DFT results

We ran HSE06 on orthorhombic CdVAlO₄ [Imma, #74] and found that its volume of the unit cell (28 atoms) is 309.3 Å³ and its volume per atom is 11.05 Å³.